## tetragonal MgNbAu<sub>2</sub>Sn<sub>2</sub> (I-42d)
r2SCAN results
crystallographic density D<sub>x</sub>: 9.50 g/cm3
signed distance to the hull of all other phases (positive above): 133 meV/atom
atomization energy per atom: 3.78 eV atom⁻¹